## hexagonal PdCu6Au in P-6m2
DFT (r2SCAN) results
Re εr at 633 nm wavelength: -12
imaginary dielectric function ε2(633 nm): 14

## CaMgNi4 in F-43m
DFT (r2SCAN) results
ωp,mid/ωp,max (principal values): 1
solar absorptivity of a planar surface: 35 %
daylight transmittance at a film thickness of 10 nm: 30 %
−ε1/ε2 at 633 nm: 0.55
reflectance at 633 nm: 64 %
polarization-dependent reflectance difference (633 nm): 0 points

## SrZnSn(PO4)2 in P-1, Al on Zn's site
r2SCAN with HSE06 band edges results
emission bandwidth at room temperature for hole capture by a center of charge 0: 0.73 eV

## rhombohedral CaIr(BO3)2 in R-3, at a temperature of 600 K
DFT (r2SCAN) results
phonon frequency below which 50% of the heat is carried for a grain size of 100 nm: 93 cm⁻¹
phonon frequency below which 90% of the heat is carried for a grain size of 100 nm: 232 cm⁻¹

## CaO2H2(0001) [P-3m1] covered by Cu(110) [Fm-3m]
r2SCAN+rVV10 with HSE06 band edges results
remark: this method failed a lab check: a barrier's change between two metals on one substrate
n-type Schottky barrier: 2.36 eV
p-type Schottky barrier: 3.78 eV

## monoclinic Zr2Ir2BiSb in Pm
DFT (r2SCAN) results
electron effective mass along [010]: 0.23 m₀
effective electron mass at 12° to the c direction: 0.24 m₀
electron eff. mass (12° off the (100) normal): 0.27 m₀

## amorphous Al57Hf24Nb19 oxide
r2SCAN+rVV10 results
remark: a learned potential made the glass
volumetric mass density: 5.211 g cm⁻³
elastic modulus: 130.471 GPa
cation coordination number (mean): 5.276
mean bond length: 1.932 Å
formation energy: -3.243 eV/atom

## chalcopyrite cadmium silicon phosphide
PBE0 results
single-crystal elastic constant C33: 112 GPa
single-crystal elastic constant C44: 59.0 GPa
single-crystal elastic constant C66: 55.6 GPa

## CaYAlO4 in I4mm, electrons
HSE06 + SOC results
maximum PF/τ at room temperature: 3.2 ×10¹⁰ W/(m K² s)
maximum PF/τ at 600 K: 8.9 ×10¹⁰ W/(m K² s)
maximum PF/τ at 900 K: 16 ×10¹⁰ W/(m K² s)

## orthorhombic CrCmS3 in Pnma
DFT (r2SCAN) results
E_hull: 0.0 meV per atom
crystal binding energy relative to isolated atoms: 4.89 eV/atom
ρ_calc: 7.01 g cm⁻³
total moment μ_tot: 0.00 μB per formula unit
energy of formation including the spin-orbit interaction: -1.645 eV/atom

## orthorhombic Rb3CuGe4 in Pmmn
DFT (r2SCAN) results
zz component of the Cu electric-field-gradient tensor in its principal axis system: -8.03 ×10²¹ V/m²
Cu quadrupolar asymmetry parameter ηQ: 0.13
magnitude of the Cu quadrupole coupling constant: 42.7 MHz
highest pure quadrupole resonance frequency of copper: 21.4 MHz

## tetragonal Ca2Sc2Sn2O in I4/mmm
DFT (r2SCAN) results
dNN(Sc–O): 2.23 Å
dNN(Ca–O): 2.73 Å
dNN(Sc–Sn): 3.05 Å

## a-Ge28Se62S10 (at.%)
r2SCAN with HSE06's shift results
remark: a learned potential made the glass; this method failed a lab check: Tauc gap, between like materials
theoretical optical band gap (Tauc): 1.835 eV

## a-O60Al40, selenium substituting for aluminum
hybrid DFT (HSE06) results
remark: this method missed its lab check; a learned potential made the glass
standard deviation of the vertical +3 → +2 trap level above the valence band edge, taken over sites: 1.04 eV
standard deviation of the vertical +2 → +1 trap level above the valence band edge, taken over sites: 0.44 eV
standard deviation of the vertical 0 → +1 trap level above the valence band edge, taken over sites: 0.49 eV

## GdBi2O4Br in P4/mmm, at 600 K
DFT (r2SCAN) results
median group velocity vg of the heat carriers in the most thermally resistive direction: 1.4 km/s
median relaxation time of heat-carrying phonons along the lowest-κ direction: 22 ps

## PbCO2Cl in C2/m, P substituting for C, 1 in 8
DFT (PBEsol) results
remark: doubtful: the cell's symmetry or starting geometry may have kept it from a lower structure
substitutional energy: 0.38 eV

## cubic CuIn4ScO8 in F-43m
MACE-MPA-0 (machine-learned potential) results
polycrystalline P-wave velocity: 5.437 km/s
transverse wave speed cT in a polycrystalline solid: 2.698 km/s
Debye temperature ΘD from the average sound velocity: 378.6 K

## tetragonal ZrSiO in P4/nmm, (100)-oriented surface
DFT (r2SCAN) results
surface energy: 1.19 J m-2

## orthorhombic Ba(BF4)F in Pmn21
DFT (r2SCAN) results
remark: signs depend on the cell's orientation
r33: -0.47 pm/V
r51: 0.41 pm/V
r13: 0.24 pm/V
r23: -0.15 pm/V
r42: 0.11 pm/V

## tetragonal zinc diarsenide (ZnAs2) in I4122
HSEsol results
theoretical minimum direct band gap: 1.399 eV
experimental value: ZnAs2 (P21/c): band gap 0.9 eV (298 K)

## orthorhombic Co5B16 in Pmma, (100)-oriented surface, 2 B termination above B
DFT (r2SCAN) results
E_vac − EF: 5.81 eV

## tetragonal In2AsP in P-4m2
r2SCAN+rVV10 and r2SCAN results
maximum longitudinal piezoelectric stress coefficient: 0.03 C m⁻²
largest longitudinal piezoelectric modulus d: 0.3 pC/N
highest shear-mode piezoelectric charge coefficient: 0.6 pC/N
unsigned hydrostatic piezo coefficient dh: 0.0 pC/N
longitudinal g_max: 2.8 mV m/N
maximum piezoelectric coupling k² for the thickness mode: 0.0 %

## tetragonal Ca3GeSe4 in P4/mmm, using the Ca3SnSe4 cell parameters
MACE-MPA-0 (machine-learned potential) results
single-crystal elastic constant C44: 23.01 GPa
Poisson's ratio (Hill): 0.217
polycrystalline P-wave velocity: 4.552 km/s
transverse wave speed cT in a polycrystalline solid: 2.736 km/s
Debye temperature ΘD from the average sound velocity: 300.2 K

## LaZr2Si4 in Immm
DFT (r2SCAN) results
Re εr at 633 nm wavelength: -3.4
imaginary dielectric function ε2(633 nm): 24